Calculated properties

r²SCAN run on KFe2S3 (Cmcm), at 300 K finished: κ_L = 1.1 W/m-K, phonon thermal conductivity of the isotopically pure crystal = 1.1 W/m-K, lattice thermal conductivity κ_L for 100 nm grains = 1.0 W/m-K, lattice thermal diffusivity α_L = 0.69 mm²/s, volumetric specific heat at constant volume = 1.63 MJ/(m³ K), specific-heat-weighted anharmonic phonon linewidth in percent of frequency = 4.8